Formula, Symmetry, Case, Functional, Remark, Result
AuK₅Br₄, "C2/m, #12", -, r2SCAN+rVV10, -, volume per atom 35.1 Å³ per atom
V₃Mg₂CuCaKO₁₂, "C2/c, #15", -, r2SCAN+U, -, B0 94 GPa
BiZr₃, "I4̄, #82", -, r²SCAN, -, Zr 4d partial density of states at the Fermi level per eV per Zr atom 0.68; Bi 6s partial density of states at the Fermi level per eV per Bi atom 0.008; Bi 6p partial density of states at the Fermi level per eV per Bi atom 0.080
B2 AlCo, "Pm3̄m, #221", "double counting: fixed, bands: r2scan, kelvin: 600", r2SCAN+DMFT at 600 K with a fixed double counting, -, "proportion of states on the magnetic ions at the poorer edge of the DMFT band gap, defined as 0 if the gap is absent or set by a broad band 0.00 %"
MgLiN, "Pnma, #62", holes, HSE06 + spin-orbit coupling, -, maximum power factor divided by relaxation time at room temperature 33 ×10¹⁰ W/(m K² s); maximum power factor divided by relaxation time at 600 K 73 ×10¹⁰ W/(m K² s); maximum power factor divided by relaxation time at 900 K 100 ×10¹⁰ W/(m K² s)
Ga₃Al₅N₈, "C222, #21", +0.75% uniaxial strain parallel to [100], HSE06+BSE, -, n at 589 nm including e–h interaction 2.387
MnSrGe₂O₆, "C2/c, #15", -, Boltzmann equation in r2SCAN+U, -, "proportion of κ_lat due to intermode phonon tunnelling at room temperature (Boltzmann transport, r²SCAN+U) 9.29 %; average phonon linewidth-to-frequency ratio at room temperature from the Boltzmann transport equation with r2SCAN+U 2.00 %"
K2Ca2OsO6, C2/m, -, HSE, -, theoretical band gap Eg 1.51 eV
"Cu₂GeS₃(010) [Cc]/GeTe(110) [Fm3̄m] interface, fit 2", -, -, r2SCAN+rVV10 with HSE06 band edges, -, VBO (film relative to the substrate) -0.996 eV; CBO (film relative to the substrate) -0.0471 eV
IrV₂C, "R3m, #160", -, r²SCAN, -, N(EF) with SOC 0.40 per eV per atom; cohesive energy including spin-orbit coupling 6.42 eV/atom
Pt₃NiFe₄, "C2/m, #12", -, r²SCAN, -, volume magnetization μ0M 1.57 T; degree of spin polarisation at the Fermi energy -57 %
RuS₂O₈, "C2/m, #12", -, r2SCAN+rVV10, -, B0 25 GPa
Cu₂CaO₄, "I4₁/a, #88", -, r²SCAN, -, isochoric specific heat capacity (298 K) 0.566 J g⁻¹ K⁻¹
Na4InI5, Immm, -, GGA-PBEsol, -, formation energy -1.24 eV/atom
orthorhombic CuSrO₂, -, -, r²SCAN, -, site magnetic moment (max.) 0.50 μB; volume magnetization μ0M 0.00 T; energy gain of the FM state over the most stable alternative spin configuration -87 meV per magnetic atom
In3GaTe2Se2, Pm, "neutral In vacancy (next to 1 Ga, 1 Se and 2 Te), 32-atom cell", vdW-DF-C09, -, theoretical largest Eg near the Fermi energy 0.236 eV; theoretical E_gap (HOMO-LUMO) 0.000 eV
Zn₂AuLa₂, "C2/m, #12", -, r²SCAN, -, elastic stiffness C11 70.1 GPa; elastic stiffness C12 44.4 GPa; elastic stiffness C13 34.6 GPa; elastic stiffness C22 99.8 GPa; elastic stiffness C23 44.2 GPa; elastic stiffness C33 79.3 GPa
Ca₄SrO₅, "C2/m, #12", -, r²SCAN, -, elastic stiffness C46 -3.4 GPa
Sc₆YS₈, "Fm3̄m, #225", -, r²SCAN, -, rms electron speed at EF 0.62 ×10⁶ m/s; ω_log 20 meV; coupling-weighted RMS phonon energy 23 meV; Eliashberg function moment 2∫ω α²F(ω) dω 230 meV²; phonon energy at which the cumulative electron-phonon coupling λ(ω) reaches half its total 19 meV; maximum phonon energy 39 meV
NiTi3Sn2(PO4)6, R3, -, r2SCAN+U, -, net spin moment 0.06 μ_B/atom
Ca₃BN₃(1 0 0), "P4/mmm, #123", "half a layer of Ca₂N termination above CaBN₂, from the bulk band edges", HSE, "The ionisation energy lies outside the usual range, so it may be wrong", CBM depth below vacuum 0.65 eV
Ge₃C, "R3m, #160", -, SCAN, doubtful: it includes the strain energy of another functional's geometry, formation energy 0.58 eV/atom
CdPb₂S₃, "Immm, #71", +3% (001) biaxial strain, GGA-PBEsol, -, ΔE vs. the undeformed cell 14.44 meV/atom; avg. in-plane stress (+ = tension) 3.152 GPa
FeSr₆N₅, "P6₃/mcm, #193", -, r²SCAN, -, net spin moment 0.00 μ_B/atom